Simulation summary

r2SCAN+rVV10 run on Rh₂SbTe₆ (C2/m, #12), nonmagnetic calculation finished: formation energy from the elements = -0.32 eV/atom
DFT (r2SCAN) run on Y2Ni3P4 (P-4m2) finished: formation energy from the elements = -1.13 eV/atom
DFT (PBEsol) run on Zn₂HgSe₃ (Cc, #9) finished: formation energy from the elements = -0.51 eV/atom
DFT (r2SCAN) run on La4P3Se (I4/mmm) finished: formation energy from the elements = -1.99 eV/atom
r2SCAN+U run on NiMnₓCu₁₋ₓF₆ (x = 0.75) (R-3, #148), random solid solution finished: formation energy from the elements = -2.27 eV/atom
r2SCAN+rVV10 run on La2SnTe4 (C2/m) finished: formation energy from the elements = -1.30 eV/atom
r2SCAN+rVV10 run on In₂HgI₈ (C2/m, #12) finished: formation energy from the elements = -0.50 eV/atom
DFT (PBE) run on W5Si3-type Cr₅Si₃ finished: formation energy from the elements = -0.30 eV/atom [experiment: formation enthalpy = -64 kcal/mol (298 K)]
r2SCAN+U run on NiTlAsO₄ (R-3, #148) finished: formation energy from the elements = -1.37 eV/atom
hybrid DFT (HSE06) run on Zn₆AgRuSr₂ (C2/m, #12) finished: formation energy from the elements = -0.12 eV/atom
r2SCAN+U run on (MnₓCa₁₋ₓ)₂SiO₄ (x = 0.75) (Pnma, #62), random solid solution finished: formation energy from the elements = -2.74 eV/atom
HSEsol run on CdLi₂GeO₄ (Pmn2₁, #31) finished: formation energy from the elements = -1.87 eV/atom
WC run on IrSbTe (P2₁3, #198) (remark: doubtful: it includes the strain energy of another functional's geometry) finished: formation energy from the elements = -0.40 eV/atom
DFT (PBEsol) run on In2Ga2Sn3 (P-1) finished: formation energy from the elements = 0.03 eV/atom
DFT (r2SCAN) run on Zn₃Pt₄ScLa₂ (P-4m2, #115) finished: formation energy from the elements = -0.95 eV/atom
r2SCAN+D3(BJ)-ATM run on Na₂H₄O₂BrI (Pmm2, #25) finished: formation energy from the elements = -1.36 eV/atom